Simulation summary

Task: estimate the PET-MAD corrected by r²SCAN, by heating in classical dynamics result for monoclinic Ba3Al4O9 in C2, monoclinic (temperature: 1200).
Answer: onset temperature of the first change in average crystal symmetry in MD heating runs using a DFT-corrected machine-learning potential 262 K